{"compound": "MAX-phase Mo2GaC", "method": "DFT (r2SCAN)", "√⟨u²⟩ per Cartesian component for Mo at 298 K [Å]": 0.060, "√⟨u²⟩ per Cartesian component for Ga at 298 K [Å]": 0.083, "√⟨u²⟩ per Cartesian component for C at 298 K [Å]": 0.069}